Task: estimate the AM05 result for Al4Se5S (No. 1).
Answer: cell volume V 245.4 Å³ and number of formula units Z 1

Task: estimate the PBE result for Sb2TiScO6 (Pmm2).
Answer: cell volume V (10 atoms) 141.2 Å³ and volume per atom 14.12 Å³

Q: What does r2SCAN give for Ba6HfO8 (No. 225)?
A: The cell volume V (Z = 4) is 1247 Å³.

Task: estimate the PET-OMAD-S (machine-learned potential) result for KRhSe2 (No. 166).
Answer: cell volume V (hexagonal axes, 12 atoms) 265.5 Å³ and volume per atom 22.13 Å³

Task: estimate the B3LYP result for Ba2In2Se5 (No. 61).
Answer: cell volume V (Z = 8) 2434 Å³

Q: What does PET-OMat-S (machine-learned potential) give for HfSiC2 (No. 186)?
A: The cell volume V is 106.8 Å³ and the number of formula units Z is 2.

Q: What does MACE-MPA-0 (machine-learned potential) give for Nb4MoC2N3 (P-6m2)?
A: The cell volume V (Z = 1) is 109.5 Å³ and the volume per atom is 10.95 Å³.

Q: What does mBEEF give for LaBiS (No. 129)?
A: The cell volume V (Z = 2) is 167.4 Å³.

Q: What does PBEsol give for Hf2TiRu2NiGa2Al (No. 6)?
A: The cell volume V (Z = 1) is 139.1 Å³ and the volume per atom is 15.46 Å³.

Q: What does r2SCAN give for CaLaNi2Pb2 (No. 164)?
A: The cell volume V (Z = 1) is 138.7 Å³.

Q: What does PBEsol give for Ag2SbS3 (Imm2)?
A: The cell volume V is 278.5 Å³ and the number of formula units Z is 2.

Task: estimate the PBE result for InS (No. 225).
Answer: cell volume V 184.4 Å³ and number of formula units Z 4